Calculated properties

r²SCAN+rVV10 shifted to the HSE06 gap run on TlBiO2 (space group C2/c) finished: long-wavelength refractive index = 2.39, optical permittivity ε_opt = 5.73, RI at 589 nm = 2.56, optical birefringence (λ → ∞) = 0.173, birefringence at 589 nm = 0.222, E_onset (direct absorption, α = 1/μm) = 2.92 eV
r²SCAN+rVV10 run on Ti₃AlN(110) on SnO₂(100) finished: shortest film–substrate distance = 1.86 Å, interface dipole = -1.77 eV
r²SCAN run on FeMn₃NbTi (space group P6₃mc, No. 186) finished: density ρ = 7.41 g/cc, cohesive energy of the solid = 4.31 eV atom⁻¹, density of states at the Fermi energy = 0.84 per eV per atom
HSE06 with spin–orbit coupling run on K2Sn(OH)6 (space group R-3), electrons finished: S (300 K, doping 1e+18 cm⁻³) = -385 μV K⁻¹, S (300 K, doping 1e+19 cm⁻³) = -196 μV K⁻¹, S (300 K, doping 1e+20 cm⁻³) = -60 μV K⁻¹